Eliashberg theory (on r2SCAN's linear response, with PBEsol's spin-orbit correction) gives LiIn$_2$Pb in P4/mmm, #123 (spin-orbit: if heavy) a ξ$_{clean}$ (r²SCAN, incl. spin-orbit coupling correction, if any) of 356 nm, a relative width of the superconducting gap distribution on the Fermi surface in r2SCAN, with any spin-orbit coupling correction of 24 % and a r2SCAN λ⟨ω²⟩ with spin-orbit correction where applied of 70 meV².